Computed values

* IrCo₂NiGa₄ (space group R3̄m, #166): PBEsol+DMFT electronic specific heat coefficient 37.744 mJ/(mol K²)
* Ni₆Rh₂Zn (space group C2/m, #12): DFT-r2SCAN E_hull 41 meV atom⁻¹, cohesive energy 4.53 eV/atom, DOS at EF 0.85 per eV per atom, unrenormalized Sommerfeld coefficient γ0 18.09 mJ/(mol K²), D_calc 9.89 g/cm^3
* Ni₃Pd₂Cu₃ (space group R3̄m, #166), double counting: fixed, bands: r2scan, kelvin: 600: r2SCAN+DMFT at 600 K with a fixed double counting proportion of states on the magnetic ions at the poorer edge of the DMFT band gap, defined as 0 if the gap is absent or set by a broad band 0.00 %, electronic heat capacity coefficient by DMFT 38.4 mJ/(mol K²)
* amorphous Si50Al21La17Sr12 oxide: r2SCAN+rVV10 (remark: a learned potential made the glass) S_vib(300 K) 2.07 k_B per atom, ZPVE 88.1 meV atom⁻¹
* PdGeF₆ (space group R3̄, #148): DFT-r2SCAN Cv(50 K) 30.4 J/(mol K), Cv(100 K) 74.4 J/(mol K), Cv(200 K) 133.6 J/(mol K), Cv(298 K) 161.6 J/(mol K), Cv(600 K) 188.0 J/(mol K), Cv(1000 K) 195.2 J/(mol K)
* Li₂Ti₆O₁₃ (space group C2/m, #12): DFT-r2SCAN Cv(50 K) 36 J/(mol K), Cv(100 K) 132 J/(mol K), Cv(200 K) 294 J/(mol K), Cv(298 K) 384 J/(mol K), Cv(600 K) 479 J/(mol K), Cv(1000 K) 506 J/(mol K)
* Sr₃Zn₃In (space group Cmcm, #63): DFT-r2SCAN E_hull 16 meV atom⁻¹, cohesive energy 2.06 eV/atom, DOS at EF 0.45 per eV per atom, unrenormalized Sommerfeld coefficient γ0 7.49 mJ/(mol K²), D_calc 4.78 g/cm^3
* zinc-blende CdS (space group F4̄3m, #216): r2SCAN, quasi-harmonic to first order, at constant pressure, with the electrons' part, if any r2SCAN isobaric heat capacity at 300 K 46.4 J/(mol K) [experimental value: CdS (P63mc): heat capacity = 48.7 J/(mol K) (298 K)]
* ZrSiTe (space group P4/nmm): r2SCAN+rVV10 E_hull 0.0 meV atom⁻¹, cohesive energy 5.35 eV/atom, DOS at EF 0.21 per eV per atom, unrenormalized Sommerfeld coefficient γ0 1.47 mJ/(mol K²), D_calc 6.12 g/cm^3, spin-orbit-corrected formation energy per atom -0.913 eV/atom [experimental value: density = 6.309 g/cm³ (tetragonal, X-ray density from lattice parameters)]
* TaMnRh₆ (space group P4/mmm, #123): DFT-r2SCAN E_hull 7 meV atom⁻¹, cohesive energy 5.91 eV/atom, DOS at EF 0.78 per eV per atom, unrenormalized Sommerfeld coefficient γ0 14.80 mJ/(mol K²), D_calc 12.54 g/cm^3, spin-orbit-corrected formation energy per atom -0.430 eV/atom
* BaRhAl6 (space group P4/mmm): DFT-r2SCAN E_hull 82 meV atom⁻¹, cohesive energy 4.07 eV/atom, DOS at EF 0.36 per eV per atom, unrenormalized Sommerfeld coefficient γ0 6.80 mJ/(mol K²), D_calc 4.08 g/cm^3
* compound Ni₂In₃: DFT-r2SCAN relative volume change upon formation from the pure elements -11.9 %, formation enthalpy -107.5 kJ/mol, energy with respect to the most stable combination of other phases -10.0 kJ/mol, elastic modulus (E) 143 GPa, modulus of hydrostatic compression 109 GPa, elastic shear modulus 56 GPa
* CuPt-ordered InGaP₂ (space group R3m, #160): DFT-r2SCAN Cv(50 K) 24.0 J/(mol K), Cv(100 K) 49.2 J/(mol K), Cv(200 K) 78.0 J/(mol K), Cv(298 K) 88.8 J/(mol K), Cv(600 K) 96.8 J/(mol K), Cv(1000 K) 98.8 J/(mol K)
* monoclinic SrNb₂O₆: r2SCAN, harmonic ratio of upper to lower edge energy of the lowest-energy phonon gap with the r2SCAN meta-GGA (taken as 1 if gapless) 1.06, zero-point energy (r2SCAN) 66.7 meV atom⁻¹, phonon entropy at 298 K calculated with r2SCAN 175.5 J/(mol K) [experimental value: standard entropy = 173.9 J/(mol K) (298.15 K, low-temperature heat capacity)]
* HfFeNiSi₂ (space group I4̄m2, #119): PBEsol+DMFT electronic specific heat coefficient 10.410 mJ/(mol K²)
* Ce₂GaAl₅ (space group Amm2, #38): DFT-r2SCAN E_hull 6 meV atom⁻¹, cohesive energy 4.07 eV/atom, DOS at EF 0.68 per eV per atom, unrenormalized Sommerfeld coefficient γ0 12.88 mJ/(mol K²), D_calc 4.77 g/cm^3